Sr2N (space group #166); r²SCAN+rVV10; volume of the conventional unit cell (hexagonal axes) 263.8 Å³; number of atoms in the cell 9
In4SeS3 (space group #156); PBE+D3(BJ); volume of the conventional unit cell 217.0 Å³; number of formula units Z 1
Li3LaN2 (space group #206); PBE0; volume of the conventional unit cell 1260 Å³; number of atoms in the cell 96
Ag2CuBr3 (space group P-3m1); PBE+D3(BJ); volume of the conventional unit cell (6 atoms) 132.2 Å³
Cs2TiPAs (space group #71); SevenNet-l3i5 (machine-learned potential); volume of the conventional unit cell (10 atoms) 463.4 Å³
melilite-type Sr2CdGe2OS6; BEEF-vdW; volume of the conventional unit cell (Z = 2) 606.7 Å³
Mg2UN2 (space group #164); r2SCAN; volume of the conventional unit cell 65.60 Å³; number of formula units Z 1; volume per atom 13.12 Å³
Sn2C3 (space group #74); r²SCAN+D3(BJ); volume of the conventional unit cell (20 atoms) 387.0 Å³